rSCAN predicts that rock-salt NbC in Fm-3m has a cell volume V of 89.21 Å³ and a number of formula units Z of 4.
r2SCAN meta-GGA gives monoclinic Ni3Pd6Te in C2/m a unit cell volume of 289.0 Å³ and a number of atoms in the cell of 20.
GFN1-xTB (tight binding) predicts that trigonal ordered NbMoS2.5Se1.5 in P3m1 has a conventional cell volume (12 atoms) of 211.8 Å³.
GGA-PBE predicts that trigonal ordered In0.5Al0.5P in P3m1 has a conventional cell volume (4 atoms) of 93.96 Å³.
r2SCAN meta-GGA predicts that monoclinic HfZr3CN2 in C2 has a unit cell volume (Z = 2) of 196.4 Å³ and a volume per atom of 14.03 Å³.
GGA-PBEsol predicts that orthorhombic Ca2SnO4 in Pbam has a unit-cell volume (14 atoms) of 181.1 Å³.
r²SCAN+D3(BJ) predicts that C8H6S2 in P21/c has a unit cell volume of 366.0 Å³ and a number of formula units Z of 2.
DFT-LDA gives hexagonal Zr6RuIn2 in P-62m a unit cell volume (9 atoms) of 186.1 Å³.
LAK gives L12 PdPt3 a unit-cell volume (4 atoms) of 64.15 Å³.
GGA-PBEsol predicts that Hf6Mo3TlIn2 in Cmmm has a volume of the unit cell of 468.9 Å³ and a number of atoms in the cell of 24.
r²SCAN+rVV10 predicts that monoclinic Hg4In5Te in C2/m has a cell volume of 537.6 Å³, a number of atoms in the cell of 20 and a volume per atom of 26.88 Å³.
SevenNet-l3i5+D3(BJ) (machine-learned potential) gives monoclinic ordered Ge0.5Si0.5O2 in P21 a unit-cell volume of 182.5 Å³, a number of atoms in the cell of 12 and a volume per atom of 15.21 Å³.
PET-OMat-S (machine-learned potential) predicts that tetragonal NbRu5Ge4 in P4/mmm has a cell volume V of 143.8 Å³ and a number of formula units Z of 1.
GGA-PBEsol predicts that calcite-type SrCO3 in R-3c has a cell volume (hexagonal axes) of 428.8 Å³ and a number of atoms in the cell of 30.
vdW-DF2 gives tetragonal HfCu5Al4 in P4/mmm a unit cell volume of 149.3 Å³ and a number of atoms in the cell of 10.
r2SCAN meta-GGA predicts that Y5Sc4In4 in I4/m has a unit-cell volume (26 atoms) of 713.4 Å³.